First-principles data

ScCo2Sn in P4/mmm (P4/mmm order with 67% unlike pairs) was studied in DFT (PBEsol), where its total magnetic moment per atom equals 0.20 Bohr magnetons per atom. In experiments on ScCo2Sn (Fm-3m), the saturation moment per atom is 0.255 μB (at 4.2 or 5 K).
orthorhombic Au₂CSe in Amm2, orthorhombic was studied in r2SCAN+rVV10, where its total magnetic moment per atom equals 0.00 Bohr magnetons per atom.